Simulation summary

Compound  Symmetry  Theory  Result
tetragonal lanthanum rhodium palladium germanide (LaRhPdGe2)  P4/nmm, tetragonal  r²SCAN  plasma frequency 4.10 eV; rms Fermi velocity 5.52 ×10⁵ m/s; resistivity times mean free path 16.7 ×10⁻¹⁶ Ω m²; lowest plasma frequency 2.03 eV; highest plasma frequency 4.81 eV; resistivity times mean free path along best axis 12.1 ×10⁻¹⁶ Ω m²
cubic vanadium molybdenum iridium silicide (VMoIrSi)  F-43m, cubic  r²SCAN  plasma frequency 2.72 eV; rms Fermi velocity 4.00 ×10⁵ m/s; resistivity times mean free path 28.5 ×10⁻¹⁶ Ω m²
rhombohedral BS3Se4Y8  R-3m, rhombohedral  r²SCAN  plasma frequency 2.76 eV; rms Fermi velocity 4.72 ×10⁵ m/s; resistivity times mean free path 33.7 ×10⁻¹⁶ Ω m²; lowest plasma frequency 2.29 eV; highest plasma frequency 2.96 eV; resistivity times mean free path along best axis 30.0 ×10⁻¹⁶ Ω m²
monoclinic Au5In4 intermetallic  C2/m, monoclinic  r²SCAN  plasma frequency 6.74 eV; rms Fermi velocity 11.2 ×10⁵ m/s; resistivity times mean free path 12.6 ×10⁻¹⁶ Ω m²; lowest plasma frequency 6.20 eV; highest plasma frequency 7.35 eV; resistivity times mean free path along best axis 10.8 ×10⁻¹⁶ Ω m²
tetragonal Rh2MnIn intermetallic  P4/mmm, tetragonal  r²SCAN  plasma frequency 4.53 eV; rms Fermi velocity 6.80 ×10⁵ m/s; resistivity times mean free path 16.7 ×10⁻¹⁶ Ω m²; lowest plasma frequency 3.98 eV; highest plasma frequency 4.78 eV; resistivity times mean free path along best axis 15.0 ×10⁻¹⁶ Ω m²
orthorhombic Pd6AgZn5 intermetallic  Immm, orthorhombic  r²SCAN  plasma frequency 6.35 eV; rms Fermi velocity 10.5 ×10⁵ m/s; resistivity times mean free path 13.3 ×10⁻¹⁶ Ω m²; lowest plasma frequency 5.37 eV; highest plasma frequency 7.62 eV; resistivity times mean free path along best axis 9.36 ×10⁻¹⁶ Ω m²
tetragonal Ru2In2Ga intermetallic  P4/mbm, tetragonal  r²SCAN  plasma frequency 3.87 eV; rms Fermi velocity 4.91 ×10⁵ m/s; resistivity times mean free path 18.7 ×10⁻¹⁶ Ω m²; lowest plasma frequency 2.15 eV; highest plasma frequency 5.97 eV; resistivity times mean free path along best axis 7.77 ×10⁻¹⁶ Ω m²
Sr3Zn4Ge2  C2/m  r²SCAN  plasma frequency 3.29 eV; rms Fermi velocity 4.86 ×10⁵ m/s; resistivity times mean free path 24.4 ×10⁻¹⁶ Ω m²; lowest plasma frequency 2.62 eV; highest plasma frequency 3.80 eV; resistivity times mean free path along best axis 18.2 ×10⁻¹⁶ Ω m²